Computed values

Q: What does r²SCAN give for intermetallic MnGa$_2$Sn [No. 14]?
A: The shear modulus G is 40 GPa and the elastic modulus (E) is 100 GPa.